C24H20Cl2N4 (P-1) | r2SCAN+rVV10 | average atomic basin volume of carbon from Bader analysis 9.4 Å³ | average atomic basin volume of hydrogen from Bader analysis 6.7 Å³ | average atomic basin volume of nitrogen from Bader analysis 15.1 Å³ | average atomic basin volume of chlorine from Bader analysis 29.4 Å³
rubidium silver tin bromide (Rb2AgSnBr5) (Cmc21) | r2SCAN+rVV10 | average atomic basin volume of rubidium from Bader analysis 27.6 Å³ | average atomic basin volume of silver from Bader analysis 24.0 Å³ | average atomic basin volume of tin from Bader analysis 24.1 Å³ | average atomic basin volume of bromine from Bader analysis 38.5 Å³
cesium bromide (CsBr4) (P21/c) | r2SCAN+rVV10 | average atomic basin volume of cesium from Bader analysis 36.8 Å³ | average atomic basin volume of bromine from Bader analysis 35.6 Å³
TbNiAl4 intermetallic (Cmcm) | r²SCAN | average atomic basin volume of terbium from Bader analysis 17.5 Å³ | average atomic basin volume of nickel from Bader analysis 27.6 Å³ | average atomic basin volume of aluminum from Bader analysis 14.3 Å³